DFT results

Calculations on Ga2Al3Sb5 [R3m] with r²SCAN yield a conventional cell volume (hexagonal axes) of 876.7 Å³ and a number of formula units Z of 3.
With GGA-PBEsol, we obtain for Cs2PdF3I [Amm2] a cell volume V (14 atoms) of 359.7 Å³.
With GGA-PBEsol, we obtain for cesium rubidium tin chloride (CsRbSnCl6) [#216] a cell volume V (Z = 4) of 1069 Å³.
Calculations on Rb3Sr2UTe6 [C2/m] with r2SCAN+rVV10 yield a unit-cell volume (24 atoms) of 956.9 Å³.
With r2SCAN+rVV10, we obtain for rubidium lithium bromide (RbLi4Br5) [#9] a unit-cell volume of 1114 Å³, a number of formula units Z of 4 and a volume per atom of 27.86 Å³.
Calculations on CoNiB2 [Amm2] with GGA-PBEsol yield a unit cell volume (8 atoms) of 61.65 Å³.
With GGA-PBEsol, we obtain for strontium chromium niobium oxide (Sr2CrNbO6) [#12] (remark: not the ground state) a unit-cell volume (20 atoms) of 240.0 Å³.
With r2SCAN+U, we obtain for lithium copper oxide (Li2CuO2) [#71] a unit cell volume (10 atoms) of 97.00 Å³ and a volume per atom of 9.700 Å³.
With r²SCAN, we obtain for SrZnSi [P-6m2] a conventional cell volume of 71.85 Å³, a number of atoms in the cell of 3 and a volume per atom of 23.95 Å³.
Calculations on Ba2MgB2O6 [#166] with MACE-MPA-0+D3(BJ) (machine-learned potential) yield a conventional cell volume (hexagonal axes, Z = 3) of 419.2 Å³ and a volume per atom of 12.70 Å³.
With HSE, we obtain for YRh2Sn [I4/mmm] a unit-cell volume of 142.6 Å³, a number of formula units Z of 2 and a volume per atom of 17.83 Å³.
Calculations on intermetallic Sc5Co2 [#15] with r²SCAN yield a conventional cell volume (Z = 4) of 549.9 Å³.
With MACE-MPA-0 (machine-learned potential), we obtain for intermetallic TmZnIn [#194] a cell volume V (6 atoms) of 131.8 Å³ and a volume per atom of 21.97 Å³.
Calculations on intermetallic ZrTiNi2 [#38] with r²SCAN yield a unit cell volume of 120.8 Å³ and a number of formula units Z of 2.
Calculations on ordered Pd5Mg0.5Zn0.5 [#12] with HSE yield a conventional cell volume of 358.3 Å³ and a number of atoms in the cell of 24.
With r²SCAN, we obtain for titanium iridium oxide (Ti3IrO) [#62] a conventional cell volume (20 atoms) of 270.0 Å³ and a volume per atom of 13.50 Å³.
With rev-vdW-DF2, we obtain for GeBi4Te7 [#164] a unit cell volume (12 atoms) of 400.6 Å³.
With r²SCAN, we obtain for LaNpO2S [#156] a unit cell volume of 95.20 Å³ and a number of formula units Z of 1.
With GGA-PBE, we obtain for ordered Ge0.2Si0.8C [#160] a volume of the conventional unit cell (hexagonal axes) of 324.8 Å³ and a number of atoms in the cell of 30.
With GGA-PBE, we obtain for Sc3InN4 [C2/m] a cell volume V of 190.8 Å³ and a number of atoms in the cell of 16.
Calculations on yttrium nickel silicide (Y2NiSi) [#38] with r²SCAN yield a volume of the conventional unit cell of 171.1 Å³ and a number of atoms in the cell of 8.
Calculations on platinum palladium silicide (PtPdSi2) [#26] with GGA-PBEsol yield a unit cell volume of 117.8 Å³ and a number of formula units Z of 2.
With r2SCAN+SOC, we obtain for CsK2TlCl4 [P2/m] a cell volume (Z = 1) of 275.0 Å³.
With LDA, we obtain for scandium indium carbide (ScIn3C3) [#187] a volume of the unit cell (7 atoms) of 119.1 Å³ and a volume per atom of 17.02 Å³.
Calculations on strontium zinc phosphide (SrZn2P2) [#139] with GGA-PBEsol yield a volume of the conventional unit cell (Z = 2) of 193.7 Å³ and a volume per atom of 19.37 Å³.
With rigid-ion Morse (force field), we obtain for barium strontium zirconium oxide (Ba2SrZr3O9) [#123] a volume of the unit cell of 219.7 Å³, a number of atoms in the cell of 15 and a volume per atom of 14.64 Å³.
With r²SCAN, we obtain for intermetallic FePd4Pt3 [#59] a volume of the unit cell (16 atoms) of 237.1 Å³.
With r²SCAN, we obtain for intermetallic CeNiAlGa3 [#63] a unit cell volume of 413.1 Å³ and a number of formula units Z of 4.
With GGA-PBEsol, we obtain for rutile SnO2 [P42/mnm] a cell volume of 76.23 Å³, a number of formula units Z of 2 and a volume per atom of 12.71 Å³.
Calculations on Li2PtSb [F-43m] with r²SCAN yield a conventional cell volume of 251.2 Å³, a number of atoms in the cell of 16 and a volume per atom of 15.70 Å³.
With r2SCAN+U, we obtain for lithium copper iron oxide (Li7CuFe2O10) [#2] a cell volume V (Z = 1) of 165.4 Å³.
Calculations on niobium molybdenum sulfide (NbMoS4) [#164] with GFN1-xTB (tight binding) (remark: doubtful: it relaxed to a cell whose proportions differ from the given one's by over 8%) yield a unit-cell volume (12 atoms) of 203.8 Å³.